First-principles data

Formula; Space group; Method; Surface electron affinity (EA) from the exchange-correlation functional used for the slab [eV]; Surface ionisation energy IE at the slab's level of DFT [eV]
Cl3FPdTl2(120) surface; Amm2, no. 38; r2SCAN+rVV10; 4.90; 5.94